First-principles data

SevenNet-0 (machine-learned potential) run on WNi3Pd (Cm, no. 8) (remark: doubtful: it relaxed to a cell whose proportions differ from the given one's by over 8%) finished: conventional cell volume = 124.6 Å³, number of atoms in the cell = 10
r2SCAN run on Ag2MgGeSe2S2 (C2, no. 5) finished: conventional cell volume (Z = 2) = 384.3 Å³